1. Cu2ZnSiTe4(110) [I-42m]/La2Hf2O7(110) [Fd-3m]: r2SCAN+rVV10 work of separation 0.33 J/m^2, d_min (film–substrate) 1.82 angstrom, interface dipole 1.31 eV
2. BAs(110) [F-43m]/ScAuSn(110) [F-43m]: r2SCAN+rVV10 work of separation 1.64 J/m^2, d_min (film–substrate) 2.36 angstrom, interface dipole 0.654 eV
3. NbAs2(20-1) [C2/m]/Al(100) [Fm-3m]: r2SCAN+rVV10 work of separation 1.86 J/m^2, d_min (film–substrate) 2.41 angstrom, Φ(film) − Φ(substrate) 0.692 eV
4. PbTiO3(100) [P4mm]/CaS(100) [Fm-3m]: r2SCAN+rVV10 work of separation 1.74 J/m^2, d_min (film–substrate) 2.43 angstrom, interface dipole -0.28 eV
5. SmRh(100) [Pm-3m]/GaO2H(100) [Pnma]: r2SCAN+rVV10 (remark: this method failed a lab check: work of separation) work of separation 1.87 J/m^2
6. Zr2Ni(110) [I4/mcm]/Ni2In3(10-10) [P-3m1]: r2SCAN+rVV10 work of separation 3.73 J/m^2, d_min (film–substrate) 2.55 angstrom, Φ(film) − Φ(substrate) -0.84 eV
7. SrMoO4(101) [I41/a]/MoS2(0001) [R3m]: r2SCAN+rVV10 work of separation 0.32 J/m^2, d_min (film–substrate) 2.81 angstrom, interface dipole -0.31 eV
8. Tm(10-10) [P63/mmc]/BaNbO3(100) [Pm-3m]: r2SCAN+rVV10 work of separation 2.35 J/m^2, d_min (film–substrate) 2.29 angstrom, Φ(film) − Φ(substrate) 1.18 eV